{"compound": "LaPt6Ge3Si", "space_group": "P-6m2", "method": "r²SCAN", "N(EF) [per eV per atom]": 0.24}
{"compound": "monoclinic AgAu2Zn2", "space_group": "C2/m, no. 12", "method": "r²SCAN", "N(EF) [per eV per atom]": 0.23}